DFT results

## C10H8BrN3O2 (P2_1/m), +1% equibiaxial strain in (001)
r²SCAN+D3(BJ) results
first-shell N bond distance (max.): 1.433 Å

## Sc2AlGaN4 (C2/m), +2.4% equibiaxial strain in (001)
DFT-r2SCAN results
first-shell N bond distance (max.): 2.264 Å
ε_zz (z normal to the (001) plane): -1.875 %